PBEsol+SOC gives MnIrPtAu in Pmmm a net moment of 0.00 μB/formula unit.
WC predicts that MnCo2Mg3 in P4/mmm (remark: another spin order may be lower) has a net moment of 6.04 μB/formula unit.
DFT-r2SCAN predicts that HfZrFe<sub>4</sub> in P-3m1 (remark: another spin order may be lower) has a net moment of 7.37 μB/formula unit.
DFT-r2SCAN gives BeGeN<sub>2</sub> in Pna2<sub>1</sub> a net moment of 0.00 μB/formula unit.
DFT-r2SCAN gives Ti2Cd2O in P-3m1 a net moment of 0.00 μB/formula unit.
DFT-PBEsol predicts that AlB2-type chromium diboride (remark: other calculations of this phase find no net moment) has a net moment of 0.67 μB/formula unit.
DFT-PBEsol gives Hf<sub>3</sub>NbFe<sub>8</sub> in P3m1 a net moment of 12.83 μB/formula unit.
r²SCAN+U gives Cs3UBr6 in P21/c a net moment of 3.0 μB/formula unit.